1. TmCuGe (P6_3/mmc, no. 194): HSE06 conductivity-to-relaxation-time ratio (undoped, a direction, 300 K) 240 ×10¹⁸ per Ω m s, conductivity-to-relaxation-time ratio (undoped, a direction, 600 K) 240 ×10¹⁸ per Ω m s, conductivity-to-relaxation-time ratio (undoped, a direction, 900 K) 240 ×10¹⁸ per Ω m s, ratio of c-axis electrical conductivity to relaxation time at 300 K without doping 82 ×10¹⁸ per Ω m s, ratio of c-axis electrical conductivity to relaxation time at 600 K without doping 85 ×10¹⁸ per Ω m s, ratio of c-axis electrical conductivity to relaxation time at 900 K without doping 92 ×10¹⁸ per Ω m s